According to r²SCAN, CrGe (P213) has a √⟨u²⟩ per Cartesian component for Cr at 0 K of 0.044 angstrom and a √⟨u²⟩ per Cartesian component for Ge at 0 K of 0.042 angstrom.
According to r²SCAN+rVV10, Ba4HfAs4 (P42/nmc) has a √⟨u²⟩ per Cartesian component for Ba at 0 K of 0.043 angstrom, a √⟨u²⟩ per Cartesian component for Hf at 0 K of 0.033 angstrom and a √⟨u²⟩ per Cartesian component for As at 0 K of 0.048 angstrom.
According to r²SCAN, 6H-perovskite Ba3YRu2O9 has a √⟨u²⟩ per Cartesian component for Ba at 0 K of 0.039 angstrom, a √⟨u²⟩ per Cartesian component for Y at 0 K of 0.033 angstrom, a √⟨u²⟩ per Cartesian component for Ru at 0 K of 0.030 angstrom and a √⟨u²⟩ per Cartesian component for O at 0 K of 0.062 angstrom.
At the r²SCAN level, Cr2As (P4/nmm) shows a √⟨u²⟩ per Cartesian component for Cr at 0 K of 0.047 angstrom and a √⟨u²⟩ per Cartesian component for As at 0 K of 0.040 angstrom.
At the r²SCAN level, Pr3Si2O7Cl3 (P21, #4) shows a √⟨u²⟩ per Cartesian component for Pr at 0 K of 0.034 angstrom, a √⟨u²⟩ per Cartesian component for Si at 0 K of 0.041 angstrom, a √⟨u²⟩ per Cartesian component for O at 0 K of 0.057 angstrom and a √⟨u²⟩ per Cartesian component for Cl at 0 K of 0.056 angstrom.
According to r²SCAN+U, CdMn7O12 (Im-3, #204) has a √⟨u²⟩ per Cartesian component for Cd at 0 K of 0.046 angstrom, a √⟨u²⟩ per Cartesian component for Mn at 0 K of 0.040 angstrom and a √⟨u²⟩ per Cartesian component for O at 0 K of 0.060 angstrom.
At the r²SCAN+rVV10 level, Ga2TeSe2 (Cc, #9) shows a √⟨u²⟩ per Cartesian component for Ga at 0 K of 0.046 angstrom, a √⟨u²⟩ per Cartesian component for Te at 0 K of 0.040 angstrom and a √⟨u²⟩ per Cartesian component for Se at 0 K of 0.047 angstrom.
At the r²SCAN level, BaGdO2 (R-3m, #166) shows a √⟨u²⟩ per Cartesian component for Ba at 0 K of 0.035 angstrom, a √⟨u²⟩ per Cartesian component for Gd at 0 K of 0.031 angstrom and a √⟨u²⟩ per Cartesian component for O at 0 K of 0.059 angstrom.